Simulation summary

Formula  Symmetry  Case  Method  Remark  Result
BaMg6Ge2  P4/mmm  -  r2SCAN meta-GGA  -  (ρλ)_max (worst transport axis) 23.1 ×10⁻¹⁶ Ω m²
CdSiSb₂  I4̄2d  Si(Sb)  HSE06 hybrid DFT  -  (−/0) level relative to the valence band maximum 0.01 eV; (−/0) level's depth below the conduction band minimum 0.93 eV
LiZrCoSn  F4̄3m  -  r2SCAN meta-GGA  -  hydrostatic pressure coefficient of the energy gap 12.0 meV/GPa; calculated ∂Eg/∂(ln V) -1.52 eV; calculated volume deformation potential of the minimum direct band gap -1.94 eV; bulk modulus (K) 127 GPa
VMnAlC  P-3m1  -  r2SCAN meta-GGA  -  V-site Vzz 0.91 ×10²¹ V/m²; quadrupole asymmetry parameter for vanadium 0.00; absolute value of eQV_zz/h at the vanadium nucleus 1.14 MHz; max. NQR freq. (V) 0.245 MHz; Mn-site Vzz 0.11 ×10²¹ V/m²; quadrupole asymmetry parameter for manganese 0.00
PtTiO₄  I4₁md  -  r2SCAN meta-GGA  -  electron effective mass 1.10 m0
Sr2RhPt3  R-3m  -  r2SCAN meta-GGA  -  interband imaginary permittivity ε″ at 0.5 eV 56; interband imaginary permittivity ε″ at 0.75 eV 55; interband imaginary permittivity ε″ at 1 eV 31; interband imaginary permittivity ε″ at 1.25 eV 30; interband imaginary permittivity ε″ at 1.5 eV 34; interband imaginary permittivity ε″ at 2 eV 18
BaPdGe₃  I4mm  -  r2SCAN meta-GGA  -  magnetization M 0.00 Bohr magnetons per atom
CuAu-I-type MnPt  -  -  r2SCAN meta-GGA  -  ΔHf -0.76 eV atom⁻¹
hexagonal LiI  -  -  r2SCAN+rVV10  -  Bader partial charge averaged over Li sites 0.89 e; Bader partial charge averaged over I sites -0.89 e
ZrZn8  I4/mmm  -  r2SCAN meta-GGA  -  4d orbital population per Zr atom (occupied states) 4.1; occupied Zr 4d band centre relative to EF -2.06 eV; 3d orbital population per Zn atom (occupied states) 10; occupied Zn 3d band centre relative to EF -7.81 eV
Mo3S4  P-1  -  r2SCAN meta-GGA  -  magnetization M 0.00 Bohr magnetons per atom
GdNi₂O₄  I4₁/a  Ni(Gd) (q = 0), 28 atoms per supercell, pure elements as reference  DFT (PBEsol)  -  E_form 8.65 eV
ScGa(BO₃)₂  R3̄  (101̄1) facet, terminated by a half-occupied layer of Ga, with O beneath  r2SCAN meta-GGA  -  calculated surface bandgap Eg 4.56 eV
TaIrSi  Pnma  -  HSE06+SOC  -  intrinsic a-axis thermopower at 300 K 0 μV/K; intrinsic a-axis thermopower at 600 K 0 μV/K; intrinsic a-axis thermopower at 900 K -2 μV/K; thermopower S (undoped, b direction, 300 K) -8 μV/K; thermopower S (undoped, b direction, 600 K) -14 μV/K; thermopower S (undoped, b direction, 900 K) -17 μV/K
Sr₂Pd₂Au  Immm  -  r2SCAN meta-GGA  -  second-order elastic constant C44 18.8 GPa; second-order elastic constant C55 16.1 GPa; second-order elastic constant C66 37.9 GPa
AgZnAsO₄  I4̄  Ag(Zn), μi fixed by the host's decomposition phases  r2SCAN with HSE06 band edges  further charges may be stable  formation energy with the Fermi level at midgap 1.22 eV